Simulation summary

Task: estimate the r2SCAN result for ordered ZnSe0.5S0.5 (#115).
Answer: calculated Kane energy at the minimum direct band gap 7.11 eV

Task: estimate the r2SCAN + spin-orbit coupling result for Sr2B2S5 (#1).
Answer: spin splitting ΔE_VB 18 meV and spin-splitting energy ΔE (CB) 0.00 meV